Simulation summary

At the r²SCAN with spin–orbit coupling level, SnGe2Si [I-42d] (remark: The undoped crystal's own electrons and holes change the coefficient by 10 μV/K or more up to 10¹⁸ per cm³ at 600 K and up to 10¹⁹ at 900 K, and the second set's often at heavier doping and lower temperature too. Those values, of which some even have their sign reversed, hang on the gap, and on giving electrons and holes the same relaxation time. r2SCAN usually makes a gap too narrow. HSE06 gives these bands a gap of 0.92 eV) shows a undoped Seebeck coefficient (300 K) of -366 μV/K, a undoped Seebeck coefficient (600 K) of -212 μV/K and a undoped Seebeck coefficient (900 K) of -153 μV/K. At the r²SCAN+rVV10 with HSE06 band edges level, interstitial H in BaYCuTe3 [Cmcm] (in the growth that favours it most) shows a formation energy with Fermi level in mid gap of 1.89 eV.